As1 In1 Te1 (No. 62) / HSE06, with r2SCAN's spin-orbit correction / computed band gap in the cell 0.70 eV